Calculated properties

1. trigonal LaMgNi2Ge2 (space group P-3m1, #164): r²SCAN rigidity modulus 55 GPa, E 139 GPa
2. tetragonal Sr2Zn4GaAl3 (space group P-4m2, #115): r²SCAN reflectivity for light of wavelength 450 nm 52 %, reflectivity for light of wavelength 550 nm 56 %, reflectivity for light of wavelength 633 nm 53 %, reflectivity for light of wavelength 650 nm 52 %
3. potassium fluoride (100)/Sr3SiO(010) stack: r2SCAN+rVV10 with HSE06 band edges valence band offset of KF with respect to Sr3SiO -6.81 eV, conduction band offset of KF with respect to Sr3SiO 0.902 eV
4. CoAl3O6 (space group R3): r2SCAN+U (remark: signs depend on the cell's orientation) piezoelectric strain coefficient d11 -0.2 pC/N, piezoelectric strain coefficient d14 0.1 pC/N, piezoelectric strain coefficient d15 1.3 pC/N, piezoelectric strain coefficient d22 0.4 pC/N, piezoelectric strain coefficient d31 0.5 pC/N, piezoelectric strain coefficient d33 -0.4 pC/N
5. monoclinic Ba3SrMg4F16 (space group Cm, #8), n-type carriers: r2SCAN + spin-orbit coupling (S²σ/τ)_max at room temperature 3.1 ×10¹⁰ W/(m K² s), (S²σ/τ)_max at T = 600 K 8.4 ×10¹⁰ W/(m K² s), (S²σ/τ)_max at T = 900 K 15 ×10¹⁰ W/(m K² s)
6. orthorhombic ScGe2TaO6 (space group Amm2, #38): GGA-PBEsol lowest zone-center optical phonon frequency (negative if imaginary) 81.83 cm⁻¹, one-third of the trace of the high-frequency dielectric tensor 5.357, orientation-averaged phonon thermal conductivity at room temperature 1.749 W/mK, lattice thermal conductivity (κ_xx + κ_yy + κ_zz)/3 at room temperature with one isotope per element 1.752 W/mK, direction-averaged n(0) 2.314
7. Cu2Zn2Ga (space group C2/m): r²SCAN (ρλ)_max (worst transport axis) 10.2 ×10⁻¹⁶ Ω m²
8. monoclinic KNaV2O6 (space group C2/c, #15): r²SCAN rigidity modulus 21.3 GPa, E 54.1 GPa, Poisson's ratio σ 0.27, density 2.91 g cm⁻³, bulk modulus (K) 37.8 GPa, universal elastic anisotropy index 0.88
9. tetragonal YZn2Ga2 (space group I4/mmm, #139): WC density of electronic states g(E) within roughly 0.2 eV on either side of the Fermi level 0.250 states/eV per atom
10. Ba2FeScO5 (space group P21/m): r2SCAN+U 11 component of the elastic stiffness tensor in Voigt notation 125 GPa, 12 component of the elastic stiffness tensor in Voigt notation 55.4 GPa, 13 component of the elastic stiffness tensor in Voigt notation 94.2 GPa, 22 component of the elastic stiffness tensor in Voigt notation 216 GPa, 23 component of the elastic stiffness tensor in Voigt notation 69.2 GPa, 33 component of the elastic stiffness tensor in Voigt notation 187 GPa
11. pyrite-type SiN2: r²SCAN electronic part of the relative permittivity (ε_el) 5.20, ionic dielectric constant ε_ion 5.45, refractive index n 2.28, double refraction 0.000, below-gap reflectance 0.152, electronic polarizability volume 3.05 Å³ per formula unit
12. monoclinic CH5NO2 (space group Pc, #7), at p = 2 GPa: r2SCAN+D3(BJ) lowest zone-center optical phonon frequency (negative if imaginary) 53.87 cm⁻¹
13. Nb3B4(001) on a NaErS2(0001) substrate: r2SCAN+rVV10 minimum atom–atom distance between film and substrate 2.56 Å, interfacial dipole 3.28 eV
14. orthorhombic Mg2CdS3 (space group Cmc2_1, #36): r²SCAN density 3.02 g cm⁻³, energy relative to the most stable decomposition products 15 meV per atom, cohesive energy 3.60 eV per atom
15. Ag0.746Al0.254 (space group Fm-3m), random alloy: r²SCAN average volume per atom 16.7 Å3/atom
16. PrMg(100) on a cubic tantalum nitride (100) substrate: r2SCAN+rVV10 W_sep 1.93 J/m², minimum atom–atom distance between film and substrate 2.52 Å, ΔΦ (PrMg relative to TaN) -0.517 eV